First-principles data

tetragonal Zr₃Au₄Sn₄ (I4̄2m, no. 121) / DFT-r2SCAN / cell volume (22 atoms) 535.0 Å³
orthorhombic Hf₂Zn₃Al₃ (Pmmm, no. 47) / PET-MAD-S 1.6 (machine-learned potential) / unit-cell volume (8 atoms) 129.3 Å³ / volume per atom 16.17 Å³
GeSiO4 (Pmn21) / PET-MAD-S 1.6 (machine-learned potential) / cell volume 102.6 Å³ / number of atoms in the cell 12 / volume per atom 8.550 Å³
trigonal B₂NSb (P3m1, no. 156) / SevenNet-l3i5 (machine-learned potential) (remark: doubtful: it relaxed to a cell whose proportions differ from the given one's by over 8%) / cell volume (4 atoms) 47.62 Å³
Ag2CrBr6 (R-3) / r²SCAN+rVV10 / unit-cell volume (hexagonal axes, Z = 3) 709.3 Å³
trigonal Ta₂HfSi₃C₆ (P3m1, no. 156) / DFT-PBEsol / unit cell volume (Z = 1) 148.6 Å³
orthorhombic MnNpSn₂S₅ (Cmc2₁, no. 36) / r²SCAN+rVV10 / unit-cell volume 882.7 Å³ / number of formula units Z 4 / volume per atom 24.52 Å³
tetragonal TiW₂Cu (P4mm, no. 99) / LAK (remark: doubtful: the pseudopotential, basis or grid may have caused an error) / unit cell volume 61.73 Å³ / number of atoms in the cell 4